Calculated properties

Compound & Symmetry & System & Functional & Result \\
\hline
cubic AlY$_3$ & Pm$\bar{3}$m & inner-shell 3d5/2 electrons of Y atoms & hybrid DFT (HSE06) & E$_B$ referred to the Fermi level 154.58 eV \\
orthorhombic ordered TiGe$_{1.5}$Si$_{0.5}$ & Pmma & inner-shell 3d electrons of Ge atoms, reference: germanium, in space group 227 & DFT (r2SCAN) & E$_B$ referred to the Fermi level 29.18 eV; shift in binding energy -0.18 eV; initial-state core-level shift 0.08 eV; final-state contribution to the core-level shift -0.27 eV \\
hexagonal ordered TiSb$_{0.5}$P$_{0.5}$ & P6$_3$/mmc & inner-shell 2p electrons of P atoms, reference: CoP, in space group 62 & DFT (r2SCAN) & E$_B$ referred to the Fermi level 128.08 eV; shift in binding energy -1.42 eV; initial-state core-level shift -1.68 eV; final-state contribution to the core-level shift 0.26 eV \\
Sc2HfIr3 & P4/mmm & Hf 4f core level, reference: hafnium, in space group 194 & DFT (r2SCAN) & E$_B$ referred to the Fermi level 14.88 eV; shift in binding energy 0.68 eV; initial-state core-level shift 0.39 eV; final-state contribution to the core-level shift 0.30 eV \\
V-phase AlSc$_2$Si$_2$ & - & inner-shell 2p3/2 electrons of Sc atoms & hybrid DFT (HSE06) & E$_B$ referred to the Fermi level 398.33 eV \\
orthorhombic GaZr$_4$N$_2$ & Cmcm & inner-shell 2p electrons of Ga atoms, reference: gallium, in space group 64 & DFT (r2SCAN) & E$_B$ referred to the Fermi level 1115.76 eV; shift in binding energy -0.64 eV; initial-state core-level shift -0.44 eV; final-state contribution to the core-level shift -0.20 eV \\